{"compound": "perovskite KMgF₃", "method": "GGA-PBEsol", "unit cell volume [Å³]": 63.43, "number of formula units Z": 1}
{"compound": "TaAl₂", "space_group": "P4/nmm", "method": "GGA-PBEsol", "unit cell volume [Å³]": 104.0, "number of formula units Z": 2}
{"compound": "Gd₂MnAlO₆", "space_group": "R3̄", "method": "PET-OMat-S (machine-learned potential)", "unit cell volume (hexagonal axes) [Å³]": 335.3, "number of atoms in the cell": 30}
{"compound": "YZnIn", "space_group": "Imm2", "method": "r²SCAN", "unit cell volume [Å³]": 272.3, "number of atoms in the cell": 12}
{"compound": "ScAgCuGa", "space_group": "F4̄3m", "method": "BEEF-vdW", "unit cell volume (16 atoms) [Å³]": 269.6}
{"compound": "Bi₃Sb", "space_group": "Fm3̄m", "method": "GGA-PBEsol", "unit cell volume [Å³]": 464.9, "number of atoms in the cell": 16}
{"compound": "C15 MgCu₂", "method": "GGA-PBE", "unit cell volume (24 atoms) [Å³]": 349.2}
{"compound": "HfO2", "space_group": "P42/nmc", "method": "AM05", "unit cell volume [Å³]": 65.62, "number of formula units Z": 2}
{"compound": "Pb₂MgWO₆", "space_group": "R3̄", "method": "r²SCAN", "unit cell volume (hexagonal axes, Z = 3) [Å³]": 380.4}
{"compound": "LiAg3O2", "space_group": "Ibam", "method": "r²SCAN+rVV10", "unit cell volume (Z = 4) [Å³]": 329.0}
{"compound": "LaLuTaNbO₈", "space_group": "P2", "method": "GGA-PBEsol", "unit cell volume [Å³]": 151.7, "number of formula units Z": 1, "volume per atom [Å³]": 12.65}
{"compound": "Sr₂CrN₃", "space_group": "P1̄", "method": "GGA-PBE", "unit cell volume (12 atoms) [Å³]": 189.8}
{"compound": "W₂SSe₃", "space_group": "Pmn2₁", "method": "r²SCAN+rVV10", "unit cell volume [Å³]": 240.7, "number of formula units Z": 2}
{"compound": "SrCa2Au", "space_group": "Pnma", "method": "PET-MAD-S 1.6 (machine-learned potential)", "unit cell volume (16 atoms) [Å³]": 560.3}
{"compound": "InGaAl2N4", "space_group": "P-42m", "method": "GGA-PBEsol", "unit cell volume [Å³]": 94.60, "number of formula units Z": 1, "volume per atom [Å³]": 11.83}
{"compound": "ScNbO₄", "space_group": "F4̄3m", "method": "r²SCAN+D3(BJ)-ATM", "unit cell volume (24 atoms) [Å³]": 679.0}
{"compound": "Bi2Sr2CaCu2O8", "space_group": "I4/mmm", "method": "PBE+D3(BJ)", "unit cell volume [Å³]": 429.5, "number of formula units Z": 2, "volume per atom [Å³]": 14.32}
{"compound": "La2MgNi3", "space_group": "P63/mmc", "method": "r²SCAN", "unit cell volume [Å³]": 220.9, "number of formula units Z": 2}
{"compound": "YbScRh₂Te₂", "space_group": "P4̄m2", "method": "GGA-PBEsol", "unit cell volume (Z = 1) [Å³]": 125.7}
{"compound": "SnSiO₄", "space_group": "C2", "method": "GGA-PBEsol", "unit cell volume [Å³]": 437.5, "number of atoms in the cell": 24}
{"compound": "Hf₂W₃N₅", "space_group": "I4/mmm", "method": "GGA-PBE", "unit cell volume (Z = 2) [Å³]": 218.3}
{"compound": "InB₃N₂P₂", "space_group": "Cm", "method": "r²SCAN+D3(BJ)", "unit cell volume (Z = 2) [Å³]": 210.0}
{"compound": "OsTe₂", "space_group": "Pnnm", "method": "r²SCAN", "unit cell volume [Å³]": 139.4, "number of formula units Z": 2}
{"compound": "WS₂", "space_group": "P6̄m2", "method": "HSE06+D3", "unit cell volume (Z = 3) [Å³]": 165.9}